First-principles data

Calculations on Hf3Te2Se in R32 with hybrid DFT (HSE06) yield a cell volume (hexagonal axes) of 394.6 Å³ and a number of formula units Z of 3.